Computed values

Compound, Symmetry, Functional, Remark, Result
hcp indium, P6₃/mmc, RPBE, -, unit cell volume 58.76 Å³; number of atoms in the cell 2
monoclinic Mn₂SiMoO₇, Cm, DFT (PBEsol), -, unit cell volume (22 atoms) 269.2 Å³
monoclinic BaHOAt, C2/m, PET-MAD-S 1.6 (machine-learned potential), -, unit cell volume 473.2 Å³; number of formula units Z 4
monoclinic PbSnMgSe₃, P2₁/m, SOGGA, -, unit cell volume (Z = 2) 329.6 Å³
Rb3FeH6, Fm-3m, hybrid DFT (HSE06), -, unit cell volume (Z = 4) 640.1 Å³
cubic LaGe₃, Pm-3m, DFT (PBEsol), -, unit cell volume (Z = 1) 83.89 Å³
monoclinic NaGeBiTe₃, Cm, DFT (r2SCAN), -, unit cell volume (Z = 2) 372.5 Å³
chalcopyrite AuInTe₂, -, DFT (r2SCAN), -, unit cell volume (Z = 4) 533.9 Å³
tetragonal AlBN₂, P-4m2, DFT (PBEsol), -, unit cell volume 32.27 Å³; number of atoms in the cell 4
monoclinic GeSi₄, C2/m, DFT (PBEsol), -, unit cell volume 410.3 Å³; number of formula units Z 4
triclinic FrSnS₃, P-1, r2SCAN+rVV10, -, unit cell volume (Z = 2) 311.2 Å³
trigonal Mg₃Zr₉O₂, P321, DFT (r2SCAN), -, unit cell volume 285.6 Å³; number of formula units Z 1
trigonal Mg₂Zn₂Ta₂O₉, P-3c1, r2SCAN+rVV10, -, unit cell volume (30 atoms) 323.4 Å³
fluorite-type lead difluoride, -, vdW-DF, -, unit cell volume (12 atoms) 224.9 Å³
triclinic Al₃Sn₂F₁₇, P-1, DFT (r2SCAN), -, unit cell volume 306.5 Å³; number of formula units Z 1
orthorhombic Pd₃PtAg₄, C222, DFT (PBEsol), -, unit cell volume (Z = 2) 248.9 Å³
orthorhombic Cs₂ZnGe₃Se₈, P2₁2₁2₁, BLYP, it relaxed far from the starting structure, unit cell volume 2158 Å³; number of formula units Z 4; volume per atom 38.54 Å³
CaMgFeH6, F-43m, DFT (PBE), -, unit cell volume 303.4 Å³; number of formula units Z 4; volume per atom 8.427 Å³
monoclinic Ba₂₄Cr₇TeO₄₈, Cm, DFT (r2SCAN), -, unit cell volume (Z = 2) 3259 Å³
hexagonal La₂Zn₃Al, P6/mmm, DFT (r2SCAN), -, unit cell volume (12 atoms) 282.2 Å³; volume per atom 23.52 Å³
trigonal In₂ZnSnO₄, P-3m1, DFT (PBE), -, unit cell volume 134.7 Å³; number of atoms in the cell 8
tetragonal IrPtSn₄, P4/mmm, DFT (r2SCAN), -, unit cell volume 131.8 Å³; number of formula units Z 1
rhombohedral Ga₂In₃As₅, R3m, PET-OMat-S+D3(BJ) (machine-learned potential), -, unit cell volume (hexagonal axes) 790.4 Å³; number of formula units Z 3
triclinic Mg₃Hf₅ZrIn₃, P-1, PET-OMAD-S (machine-learned potential), -, unit cell volume (12 atoms) 249.1 Å³